[r²SCAN] Zn2WMoN4 (space group P-6m2, no. 187): single-crystal elastic constant C11 = 559 GPa, single-crystal elastic constant C12 = 206 GPa, single-crystal elastic constant C13 = 130 GPa, single-crystal elastic constant C33 = 508 GPa, single-crystal elastic constant C44 = 66.3 GPa